Calculated properties

HSE06 gives Na₅Ho₄Si₄O₁₆F (space group I4̄) a high-frequency dielectric constant of 2.87, a refractive index of 1.70, a birefringence δ of 0.012, a sub-bandgap reflectance of 0.067 and an α_el of 32.6 Å³ per formula unit.
HSE06 predicts that K5La4Si4O16F (space group I-4) has a high-frequency dielectric constant of 2.98, a refractive index of 1.73, a birefringence δ of 0.003, a sub-bandgap reflectance of 0.071 and an α_el of 41.2 Å³ per formula unit.
r2SCAN and r2SCAN+rVV10 gives YPSe₂S₂ (space group P1̄) a high-frequency dielectric constant of 5.63, an ionic dielectric constant ε_ion of 4.93, a refractive index of 2.37, a birefringence δ of 0.292, a sub-bandgap reflectance of 0.166 and an α_el of 21.6 Å³ per formula unit.
HSE06 gives Sr₃PtGa₁₀O₂₀ (space group C2/m) a high-frequency dielectric constant of 3.37, a refractive index of 1.83, a birefringence δ of 0.076, a sub-bandgap reflectance of 0.087 and an α_el of 46.5 Å³ per formula unit.
HSE06 gives MgMnSe₂ (space group P4̄m2) a high-frequency dielectric constant of 4.79, a refractive index of 2.19, a birefringence δ of 0.023, a sub-bandgap reflectance of 0.139 and an α_el of 13.5 Å³ per formula unit.
HSE06 predicts that Na₂Ho₂B₂TeO₁₀ (space group P2₁/c) has a high-frequency dielectric constant of 3.06, a refractive index of 1.75, a birefringence δ of 0.022, a sub-bandgap reflectance of 0.074 and an α_el of 19.7 Å³ per formula unit.
HSE06 gives pyrite-type CdS2 (space group Pa-3) a high-frequency dielectric constant of 6.14, a refractive index of 2.48, a birefringence δ of 0.000, a sub-bandgap reflectance of 0.181 and an α_el of 9.63 Å³ per formula unit.
HSE06 gives HfW2O8 (space group P-3m1) a high-frequency dielectric constant of 3.38, a refractive index of 1.84, a birefringence δ of 0.093, a sub-bandgap reflectance of 0.087 and an α_el of 17.9 Å³ per formula unit.
HSE06 predicts that Al₂Se₂S (space group Imm2) has a high-frequency dielectric constant of 5.04, a refractive index of 2.25, a birefringence δ of 0.051, a sub-bandgap reflectance of 0.147 and an α_el of 16.3 Å³ per formula unit.
r2SCAN and r2SCAN+rVV10 predicts that BaCaMgBi₂ (space group Cmc2₁) has a high-frequency dielectric constant of 10.7, an ionic dielectric constant ε_ion of 7.42, a refractive index of 3.28, a birefringence δ of 0.013, a sub-bandgap reflectance of 0.284 and an α_el of 31.6 Å³ per formula unit.
HSE06 gives SrFe₂(P₂O₇)₂ (space group P1̄) a high-frequency dielectric constant of 3.03, a refractive index of 1.74, a birefringence δ of 0.056, a sub-bandgap reflectance of 0.073 and an α_el of 24.8 Å³ per formula unit.
HSE06 gives FeTaO₄ (space group P2/c) a high-frequency dielectric constant of 5.21, a refractive index of 2.28, a birefringence δ of 0.109, a sub-bandgap reflectance of 0.153 and an α_el of 9.15 Å³ per formula unit.
HSE06 gives Ba₂Sr₃CaMg₂Si₄O₁₆ (space group P3m1) a high-frequency dielectric constant of 3.07, a refractive index of 1.75, a birefringence δ of 0.038, a sub-bandgap reflectance of 0.075 and an α_el of 35.2 Å³ per formula unit.
r2SCAN+U and HSE06 predicts that NiGeF₄ (space group Pmn2₁) (remark: has imaginary modes) has a high-frequency dielectric constant of 2.47, a refractive index of 1.57, a birefringence δ of 0.019, a sub-bandgap reflectance of 0.050, an α_el of 7.16 Å³ per formula unit and a highest longitudinal-optic (LO) polar mode frequency of 597 cm^-1.
r2SCAN and r2SCAN+rVV10 gives Ag₂ZnSiTe₄ (space group I4̄) a high-frequency dielectric constant of 9.26, an ionic dielectric constant ε_ion of 1.87, a refractive index of 3.04, a birefringence δ of 0.007, a sub-bandgap reflectance of 0.255 and an α_el of 41.1 Å³ per formula unit.
HSE06 predicts that ZnS₂O₆F₂ (space group P3̄) has a high-frequency dielectric constant of 2.28, a refractive index of 1.51, a birefringence δ of 0.063, a sub-bandgap reflectance of 0.041 and an α_el of 10.1 Å³ per formula unit.
r²SCAN gives BaWO₃F₂ (space group P2₁) a high-frequency dielectric constant of 3.07, a lowest optical phonon frequency at Γ of 65 cm^-1 and an ω_max(Γ) with LO–TO splitting of 973 cm^-1.
HSE06 gives double perovskite Ca₂MgTeO₆ a high-frequency dielectric constant of 3.32, a refractive index of 1.82, a birefringence δ of 0.013, a sub-bandgap reflectance of 0.085 and an α_el of 12.2 Å³ per formula unit.
r²SCAN gives Y₆Al₂SiS₁₄ (space group P3) a high-frequency dielectric constant of 6.34, an ionic dielectric constant ε_ion of 9.71, a refractive index of 2.52, a birefringence δ of 0.027, a sub-bandgap reflectance of 0.186 and an α_el of 73.8 Å³ per formula unit.
r²SCAN predicts that SrAl₂O₄ (space group P6₁22) (remark: has imaginary modes) has a high-frequency dielectric constant of 2.76, a refractive index of 1.66, a birefringence δ of 0.003, a sub-bandgap reflectance of 0.062, an α_el of 8.46 Å³ per formula unit and a highest longitudinal-optic (LO) polar mode frequency of 940 cm^-1. When SrAl2O4 (P21) is measured, the refractive index is 1.663 (at 589 nm, greatest principal value).
r2SCAN+U predicts that LuWO₄ (space group P1̄) has a high-frequency dielectric constant of 5.62, a minimum optical vibrational frequency of 91 cm^-1, an ω_max(Γ) with LO–TO splitting of 839 cm^-1, a refractive index for light polarised along the slowest principal axis of 2.67 and a max. principal BEC of W of 6.92 e.
HSE06 predicts that Ba₄CeMn₃O₁₂ (space group R3̄m) has a high-frequency dielectric constant of 5.00, a refractive index of 2.24, a birefringence δ of 0.201, a sub-bandgap reflectance of 0.146 and an α_el of 38.3 Å³ per formula unit.
HSE06 predicts that normal spinel Li₂ZnCl₄ has a high-frequency dielectric constant of 2.93, a refractive index of 1.71, a birefringence δ of 0.000, a sub-bandgap reflectance of 0.069 and an α_el of 12.8 Å³ per formula unit.
r2SCAN and r2SCAN+rVV10 gives BaAg₂GeSe₂S₂ (space group C2) a high-frequency dielectric constant of 6.55, an ionic dielectric constant ε_ion of 5.20, a refractive index of 2.56, a birefringence δ of 0.224, a sub-bandgap reflectance of 0.192 and an α_el of 30.8 Å³ per formula unit.